| Formula | Symmetry | System | Method | Remark | Result |
|---|---|---|---|---|---|
| SrCu2(BO3)2 | I4/mcm | (112) surface, ending in O (out of 3 O) over B, 2 O, Cu, 2 O (out of 3 O) and Sr2Cu2B2O2, from the bulk band edges | r2SCAN meta-GGA | - | surface electron affinity 4.13 eV |
| C3H4KN7O | P21 | (100) surface, ending in 2 H over CN (out of CH2N), half a plane of N4O2, C, 2 H (out of CH2N) and C, from the bulk band edges | r2SCAN+rVV10 | - | surface electron affinity 1.82 eV |
| orthorhombic Dy3InS6(110) | Pnnm | In2S3 (out of In2S4) termination above S, from the bulk band edges | HSE06 hybrid DFT | 4f levels left out | surface electron affinity 5.03 eV |
| monoclinic Y2MgVO6(010) | P21/c | 2 O termination above Y, from the bulk band edges | HSE06 hybrid DFT | - | surface electron affinity 3.46 eV |
| Mg2Cr2O7 | C2/m | (110) surface, 14.8 Å film | HSE06 hybrid DFT | - | surface electron affinity 4.48 eV |
| In7GaSe8 | R3m | sheet, 2 layers | HISS | doubtful | surface electron affinity 4.29 eV |
| Y2S3 | Pnma | (100) surface, ending in S over Y and S, from the bulk band edges | HSE06 hybrid DFT | - | surface electron affinity 4.62 eV |
| SnZnSeTe | - | Sn_{Zn}^× center in a sheet, periodic cell with 36 atoms | DFT (PBEsol) | doubtful | electron affinity 4.79 eV |
| BaV3O8 | P21/m | (10-1) surface, ending in O over V, O, 2 O and VO2, from the bulk band edges | r2SCAN+U | - | surface electron affinity 5.26 eV |
| CaTiF6 | Fm-3m | (110) surface, ending in 2 F over CaTiF2, from the bulk band edges | HSE06 hybrid DFT | - | surface electron affinity 3.97 eV |
| orthorhombic Ba3Sb4(101) | Fdd2 | Sb termination above Sb and 2 Ba, from the bulk band edges | HSE06 hybrid DFT | - | surface electron affinity 2.97 eV |
| triclinic ordered Hf0.75Zr0.25O2(10-2) | P-1 | 4 O termination above 2 O, from the bulk band edges | r2SCAN meta-GGA | - | surface electron affinity 1.83 eV |